First-principles data

r2SCAN+rVV10 predicts that monoclinic Cl6Hg2In2Zr [C2/m] has an enthalpy of formation of -1.32 eV per atom.
r2SCAN gives G-phase Ta6Fe16Si7 [Fm-3m] a principal EFG component Vzz at the Ta site of 7.23 ×10²¹ V/m², an electric field gradient asymmetry η at the tantalum nucleus of 0.00, a magnitude of CQ(Ta) of 555 MHz and a max. NQR freq. (Ta) of 119 MHz.